- trigonal TiS$_2$(0001)/rhombohedral RbTbS$_2$(0001) stack: r2SCAN+rVV10 with HSE06 band edges (remark: 4f levels left out) valence band offset E$_v$(TiS$_2$) − E$_v$(RbTbS$_2$) -0.24 eV, conduction band offset E$_c$(TiS$_2$) − E$_c$(RbTbS$_2$) -2.75 eV
- cubic NaCl(100)/tetragonal CuInSe$_2$(101) stack, coincidence cell 3: r2SCAN+rVV10 with HSE06 band edges valence band offset E$_v$(NaCl) − E$_v$(CuInSe$_2$) -2.51 eV, conduction band offset E$_c$(NaCl) − E$_c$(CuInSe$_2$) 3.44 eV
- Fm-3m LiI(111) on P63/mmc MoS2(0001): r2SCAN+rVV10 with HSE06 band edges valence band offset E$_v$(LiI) − E$_v$(MoS$_2$) 0.299 eV, conduction band offset E$_c$(LiI) − E$_c$(MoS$_2$) 3.82 eV
- sillenite Bi$_{12}$GeO$_{20}$(110)/cubic Si(111) stack: r2SCAN+rVV10 with HSE06 band edges valence band offset E$_v$(Bi$_{12}$GeO$_{20}$) − E$_v$(Si) -1.84 eV, conduction band offset E$_c$(Bi$_{12}$GeO$_{20}$) − E$_c$(Si) 0.419 eV
- tetragonal AgTaF$_6$(102)/trigonal GeO$_2$(10$\bar{1}$1) stack: r2SCAN+rVV10 with HSE06 band edges valence band offset E$_v$(AgTaF$_6$) − E$_v$(GeO$_2$) 1.89 eV, conduction band offset E$_c$(AgTaF$_6$) − E$_c$(GeO$_2$) 1.65 eV
- cubic CdTe(110)/trigonal Nd$_2$O$_2$Se(01$\bar{1}$1) stack: r2SCAN+rVV10 with HSE06 band edges (remark: 4f levels left out) valence band offset E$_v$(CdTe) − E$_v$(Nd$_2$O$_2$Se) 0.607 eV, conduction band offset E$_c$(CdTe) − E$_c$(Nd$_2$O$_2$Se) -1.08 eV
- orthorhombic InGaN$_2$(100) [wurtzite (11-20)]/tetragonal BaTiO$_3$(100) stack: r2SCAN+rVV10 with HSE06 band edges valence band offset E$_v$(InGaN$_2$) − E$_v$(BaTiO$_3$) 1.19 eV, conduction band offset E$_c$(InGaN$_2$) − E$_c$(BaTiO$_3$) -0.50 eV
- cubic ScPtSb(110)/cubic GaSb(110) stack: r2SCAN+rVV10 with HSE06 band edges valence band offset E$_v$(ScPtSb) − E$_v$(GaSb) 0.747 eV, conduction band offset E$_c$(ScPtSb) − E$_c$(GaSb) 0.909 eV